First-principles data

HSE06 predicts that PtSnTe [P213] has a theoretical min. direct gap of 0.54 eV.

r2SCAN gives HfCoRhZn [F-43m] a theoretical band gap of 0.00 eV.

r2SCAN predicts that Na3Li3HgCl8 [R-3m] has a mean net atomic charge of Na from Bader analysis of 0.88 e, a mean net atomic charge of Li from Bader analysis of 0.92 e, a mean net atomic charge of Hg from Bader analysis of 0.92 e and a mean net atomic charge of Cl from Bader analysis of -0.79 e.

Experimentally, unstrained GeBi2Te4 (trigonal, R-3m) has a band gap of 0.19 eV. HSE06 predicts that GeBi2Te4 [R-3m] (+2% biaxial strain in the (10-10) plane) has a theoretical band gap of 1.11 eV.

HSE06 gives Cs3SbS3(100) [P213] (top layer S, then 2 Cs, from the bulk band edges) a surface ionization potential (IP) of 4.22 eV.

r2SCAN+rVV10 predicts that Ba2PtIn2As3(10-10) [P-6m2] has a specific surface energy of 0.86 J/m^2.

r2SCAN predicts that Ca2CuIn8 [P4/mmm] has a CIELAB lightness L* of 91, an a* value of 0.00, a b* of 1 and a C*_ab of 1.

r2SCAN predicts that ZrPt2In7 [I4/mmm] has a volume-normalised absorption cross-section of a small spherical particle in water over 400–700 nm of 13 μm²/μm³ and a volume-normalised absorption cross-section of a small spherical particle in water over 700–1350 nm of 5.5 μm²/μm³.